{"formula": "Pb2Mn2Ba", "sg": "No. 139", "xc": "r2SCAN", "unit cell volume [Å³]": 282.7, "number of atoms in the cell": 10}
{"formula": "NaGeSb", "sg": "No. 156", "xc": "MACE-MPA-0 (machine-learned potential)", "unit-cell volume (Z = 1) [Å³]": 82.25}
{"formula": "tetragonal TlSe", "xc": "r2SCAN", "unit cell volume (16 atoms) [Å³]": 470.1, "volume per atom [Å³]": 29.38}
{"formula": "In2GaAsBi2", "sg": "No. 44", "xc": "LDA", "volume of the conventional unit cell (Z = 2) [Å³]": 377.5, "volume per atom [Å³]": 31.46}